r2SCAN with HSE06 band edges predicts that a substitutional Tm impurity at the Mg site (Tm(Mg)) in Mg2TaN3 in C2/m, monoclinic (at (0, 0.34, 0), Wyckoff 4g, synthesis conditions most conducive to this defect) (remark: further charges may be stable) has a formation energy with Fermi level at valence band top (charge +1) of -1.46 eV.
r2SCAN with HSE06 band edges gives interstitial K (K(i)) in Si-I (Δμ at the growth limit of lowest defect ΔH_f) a formation energy with Fermi level at valence band top (charge +1) of 4.46 eV and a formation energy with Fermi level at valence band top (charge 0) of 5.58 eV.
r2SCAN with HSE06 band edges predicts that interstitial H in Bi25GaO39 in P1 (in the growth that favours it most) has a formation energy with Fermi level at valence band top (charge +1) of -1.38 eV and a formation energy with Fermi level at valence band top (charge -1) of 3.99 eV.
r2SCAN+rVV10 with HSE06 band edges predicts that In vacancy in In2Se3 in Cc (site 4a at 0 0.08 0, in the growth that favours it most) (remark: further charges may be stable) has a formation energy with Fermi level at valence band top (charge +1) of 1.50 eV, a formation energy with Fermi level at valence band top (charge -1) of 2.18 eV, a formation energy with Fermi level at valence band top (charge -2) of 3.75 eV and a formation energy with Fermi level at valence band top (charge -3) of 5.21 eV.
r2SCAN with HSE06 band edges predicts that interstitial O in SrY2O4 in Fd-3m (in the growth that favours it most) has a formation energy with Fermi level at valence band top (charge 0) of 1.59 eV, a formation energy with Fermi level at valence band top (charge -1) of 3.96 eV and a formation energy with Fermi level at valence band top (charge -2) of 6.90 eV.
r2SCAN with HSE06 band edges predicts that As on Si's site in Si5O(PO4)6 in R-3 (site 6c at 0 0 0.18, in the growth that favours it most) has a formation energy with Fermi level at valence band top (charge +1) of -2.26 eV, a formation energy with Fermi level at valence band top (charge 0) of 1.34 eV and a formation energy with Fermi level at valence band top (charge -1) of 5.45 eV.
r2SCAN+rVV10 with HSE06 band edges gives C on As's site in monoclinic SiAs in C2/m (site 4i at 0.33 0 0.33, in the growth that favours it most) a formation energy with Fermi level at valence band top (charge +1) of 2.77 eV, a formation energy with Fermi level at valence band top (charge 0) of 2.20 eV and a formation energy with Fermi level at valence band top (charge -1) of 2.58 eV.
r2SCAN with HSE06 band edges predicts that a substitutional S impurity at the P site (S(P)) in marcasite-type RuP2 in Pnnm, orthorhombic (Δμ at the growth limit of lowest defect ΔH_f) (remark: further charges may be stable) has a formation energy with Fermi level at valence band top (charge +1) of -0.33 eV.